Computed values

Nb2CN in R-3m by DFT-r2SCAN → volume 11.1 Å³/atom
LiIn2NbO6 in R3 by r²SCAN+rVV10 → volume 11.8 Å³/atom